{"compound": "SrP8N14", "space_group": "Cmcm", "method": "r²SCAN", "vib. entropy (50 K) [J/(mol K)]": 12, "vib. entropy (100 K) [J/(mol K)]": 46, "vib. entropy (200 K) [J/(mol K)]": 147, "vib. entropy (298 K) [J/(mol K)]": 251, "vib. entropy (600 K) [J/(mol K)]": 527, "vib. entropy (1000 K) [J/(mol K)]": 782}